DFT results

1. AlSiS<sub>3</sub> in Cmc2<sub>1</sub>, #36: HSE06+D3 volume of the unit cell 731.6 Å³, number of formula units Z 8, volume per atom 18.29 Å³